{"compound": "Cs2VI3F", "space_group": "Immm", "system": "+1% uniaxial strain along [010]", "method": "PBEsol+DMFT", "largest local d moment surviving at long times in the paramagnet [μB]": 2.994, "maximum instantaneous local moment of a d shell [μB]": 3.041}